IrAl3 [Pm-3n] by rVV10 => volume of the unit cell 119.3 Å³, number of atoms in the cell 8
SrAlBr6 [Fm-3m] by r²SCAN-L => unit cell volume 1313 Å³, number of atoms in the cell 32
CdY2Ag [Fm-3m] by DFT (PBEsol) => cell volume (Z = 4) 384.4 Å³
TlGaSSe [P-6m2] by PBE+D3(BJ) => volume of the conventional unit cell (8 atoms) 208.0 Å³, volume per atom 26.00 Å³
LaMg3Ga2 [Immm] by DFT (r2SCAN) => cell volume V (24 atoms) 557.0 Å³
Ga4Al3Sb2As5 [Imm2] by GFN1-xTB (tight binding) => volume of the unit cell (Z = 2) 679.8 Å³
B3 aluminum phosphide by DFT (LDA) => unit-cell volume 161.2 Å³, number of atoms in the cell 8
K2Ni(CO3)2·4H2O [P21/c] by r²SCAN+U+rVV10 => unit cell volume 449.0 Å³, number of formula units Z 2
CaMgSn2O6 [R3] by r²SCAN+D3(BJ) => cell volume (hexagonal axes, 30 atoms) 363.4 Å³
Cu3ScAl2O6 [C2/m] by DFT (r2SCAN) => unit-cell volume (Z = 2) 259.6 Å³
Li3Ti3VPt4In4 [R3m] by r²SCAN+rVV10 => cell volume (hexagonal axes) 737.6 Å³, number of formula units Z 3, volume per atom 16.39 Å³
Lu3FeSb [Pm-3m] by HSEsol => cell volume V 120.3 Å³, number of formula units Z 1
LiZr10CoPd10Pb10 [C222] by DFT (PBEsol) => unit cell volume 1325 Å³, number of atoms in the cell 64, volume per atom 20.70 Å³
BeI2 [P42/nmc] by r²SCAN+U+rVV10 => unit cell volume (Z = 2) 187.3 Å³, volume per atom 31.22 Å³
Li2HPO4 [Pmn21] by DFT (r2SCAN) => volume of the unit cell (16 atoms) 157.4 Å³, volume per atom 9.840 Å³
Zr2MoCu [P4/mmm] by DFT (r2SCAN) => unit cell volume (Z = 1) 71.96 Å³